Crystal & Space group & Case & experimental value & Theory & Remark & Result \\
\hline
Na2AlBS4 & I-42m & - & - & r2SCAN meta-GGA & - & density 2.20 g/cm³; cohesive energy 3.95 eV/atom \\
sodium cadmium zinc fluoride (Na2CdZnF6) & P21/c & - & - & r2SCAN meta-GGA & - & volume 13 Å³ per atom \\
Hf2WCN2 & P3m1 & constrained to the Nb2WCN2 lattice & - & r2SCAN meta-GGA & - & calculated band gap 0.0 eV \\
Ti-Ir-Cu-Sn compound Ti2IrCuSn2 & I-42d & (2 1 1) slab & - & r2SCAN meta-GGA & may be polar & surface energy 1.9 J/m² \\
Zr6PdSb2 & P-62m & - & - & PBEsol with the coupling to phonons & - & Sommerfeld coefficient γ 21.60 mJ/(mol K²) \\
K2LiNiH6 & Fm-3m & - & - & GGA-PBE & - & net moment 0.0 μB per atom \\
TiGeC2 & P63mc & +1.6% (0001) biaxial strain, out-of-plane dimension fixed & - & DFT-LDA & - & lowest optical phonon at the zone centre (negative if imaginary) 84.28 cm⁻¹ \\
magnesium zinc oxide (MgZn2O3) & P-3m1 & - & - & a calculation of effective masses (r²SCAN on HSE06's structure, without spin-orbit coupling) & - & mean hole mass 2.04 mₑ; density-of-states mass of the electrons 0.27 mₑ; electron mass in the lightest direction 0.28 mₑ; electron mass in the heaviest direction 0.28 mₑ; electrons' distance to the next band at their edge 3.75 eV; density-of-states mass of the holes 4.47 mₑ \\
nickel hydroxide (Ni(OH)2) & Cm & - & Ni(OH)2 (P-3m1): density = 3.94 g/cm³ (X-ray) & r2SCAN meta-GGA & - & density 4.14 g/cm³; energy above competing phases -8 meV/atom; cohesive energy 4.10 eV/atom \\
thallium vanadium fluoride (Tl2VF6) & C2/m & - & - & r²SCAN+U & - & density 6.66 g/cm³; energy above competing phases -47 meV/atom \\
Li4CoO4 & Cmcm & - & - & HSE06 hybrid DFT & - & energy of formation -1.7 eV per atom \\
calcium aluminum nitride (Ca3AlN) & P63/mmc & - & - & GGA-PBE & - & net moment 0.0 μB per atom \\
Al2SbP & P3m1 & - & - & GGA-PBE & - & calculated smallest direct gap 0.235 eV \\
cesium cobalt oxide (Cs2Co2O5) & R-3 & - & - & r2SCAN meta-GGA & - & net moment 0.0 μB per atom \\
yttrium titanium gallium germanide (Y2Ti5GaGe2) & I4/mmm & - & - & GGA-PBE & - & net moment 0.1 μB per atom \\
Ni-Cu-Ag compound NiCu2Ag & P4/mmm & - & - & LDA (VWN) & doubtful & mean Fermi velocity 5.007 10⁵ m/s \\